First-principles data

compound & case & theory & lowest optical phonon at the zone centre (negative if imaginary) [cm⁻¹] \\
\hline
vanadium disulfide (VS2) & ultrathin sheet & DFT (PBEsol) & 207.6 \\